DFT results

OsSr₂H₆ (#225) by r²SCAN+rVV10 → unit cell volume 435.2 Å³, number of atoms in the cell 36